Within PET-OMat-S+D3(BJ) (machine-learned potential), HgCd₃MgS₅ [R3m, #160] is found to have a volume of the conventional unit cell (hexagonal axes) of 742.2 Å³, a number of atoms in the cell of 30 and a volume per atom of 24.74 Å³.